First-principles data

[RPBE] FeGa3N3O9Zn8 [P1], (0 1 0) surface: H adsorption energy (RPBE) = 0.05 eV
[DFT-HSE06] Cr2MoO6 [P42/mnm]: computed E_gap = 2.10 eV
[DFT-HSE06] CdGa2O4 (cadmium gallate) [Pnma]: magnetic moment = 0.00 Bohr magnetons per atom
[DFT-r2SCAN] CoH8Li2Pr [P-3m1]: formation energy = -0.46 eV per atom